* AgVF6 in P42/mcm: r2SCAN+U M_tot 0.00 μB per formula unit